First-principles data

At the r2SCAN+rVV10 level, CaGa2Te4 (Cccm) (at 600 K) shows a percentage ratio of third-order to harmonic forces under classical thermal sampling of 27, a 100 × τ_4ph⁻¹/τ_total⁻¹ for heat-carrying modes of 14 and a percent of lattice heat conduction due to interband phonon tunneling of 16. According to r2SCAN, a random alloy of Mn5Si1.5Ge1.5 (P63/mcm) has a heat of mixing of 7.1 meV per atom, a mixing enthalpy interaction parameter of 0.075 eV per shared site, a net spin magnetic moment per atom of 1.82 μB/atom, a density ρ of 6.65 g/cm^3 and a volume in excess of the Vegard's law prediction of -0.2 %. According to PBEsol+DMFT, Sn2NbSSe5 (#156) has a max. long-lived d moment (PM state) of 0.267 Bohr magnetons, a maximum short-time (τ = 0) d-shell moment of 1.721 Bohr magnetons and a mass enhancement m*/m of 1.195. According to r2SCAN, Ca3Pd (Pnma) has an averaged Ca self-IFC of 47 N/m and an averaged Pd self-IFC of 39 N/m. At the r2SCAN+rVV10 level, beta-gallium(II) selenide (absolute temperature 600 K) shows a frequency ω at which the normalized cumulative κL of 100 nm grains reaches 50% of 64 cm^-1 and a frequency ω at which the normalized cumulative κL of 100 nm grains reaches 90% of 106 cm^-1. At the PBEsol level, Mg2Sr4Sb3As (#8) (remark: doubtful) shows an ε(0) of 16. According to PBEsol, AuHf(210) surface (#221) has a work function Φ of 4.2 eV. According to r2SCAN+rVV10 with HSE06 band edges, R-3 ZnPdF6(01-12) on P2/c ScTaO4(010) has a valence band offset ΔEv (positive if lower in ScTaO4) of -2.74 eV and a conduction band offset ΔEc (positive if lower in ScTaO4) of -4.63 eV.